Crystal; Space group; Theory; Result
cubic RuBe4Al; F-43m, #216; PBEsol; "unit-cell volume (24 atoms) 225.8 Å³; volume per atom 9.410 Å³"
hexagonal barium titanium sulfide; P63/mmc, #194; r²SCAN; unit-cell volume (Z = 2) 232.7 Å³
RbAg2VS4; P2; r2SCAN+rVV10; "unit-cell volume (8 atoms) 217.5 Å³; volume per atom 27.19 Å³"
Ti47MnIn16; Cm; r²SCAN; "unit-cell volume (128 atoms) 2331 Å³; volume per atom 18.21 Å³"
triclinic Ca11N8; P-1, #2; r²SCAN; "unit-cell volume 356.4 Å³; number of atoms in the cell 19"
TaCoB2; Pnma; PBE; "unit-cell volume 153.1 Å³; number of atoms in the cell 16"
monoclinic SrPt4As6; C2/c, #15; PBEsol; "unit-cell volume 858.5 Å³; number of atoms in the cell 44"
cubic Ca3PI3; I4132, #214; r2SCAN+rVV10; "unit-cell volume 1844 Å³; number of atoms in the cell 56; volume per atom 32.92 Å³"